First-principles data

| Crystal | Space group | Functional | Result |
|---|---|---|---|
| HfPd2O6 | P-31m, no. 162 | vdW-DF | unit cell volume 106.5 Å³; number of formula units Z 1 |
| CaNi5Si2 | I4/mmm, no. 139 | DFT (r2SCAN) | unit cell volume 197.8 Å³; number of atoms in the cell 16 |
| HfZr2S3Se3 | Cm, no. 8 | rev-vdW-DF2 | unit cell volume 425.9 Å³; number of formula units Z 2 |
| NiB | I4_1/amd, no. 141 | r²SCAN+SOC | unit cell volume (16 atoms) 126.6 Å³; volume per atom 7.910 Å³ |
| GeSi15F64 | P-43m, no. 215 | DFT (r2SCAN) | unit cell volume 1235 Å³; number of formula units Z 1; volume per atom 15.44 Å³ |
| Ni2Al3 | I4/mmm, no. 139 | DFT-PBEsol | unit cell volume 124.8 Å³; number of formula units Z 2; volume per atom 12.48 Å³ |
| LaBi2Te4I | R3m, no. 160 | optB86b-vdW | unit cell volume (hexagonal axes) 903.8 Å³; number of formula units Z 3; volume per atom 37.66 Å³ |
| Zr2Au | I4/mmm, no. 139 | DFT-PBE | unit cell volume 127.9 Å³; number of formula units Z 2 |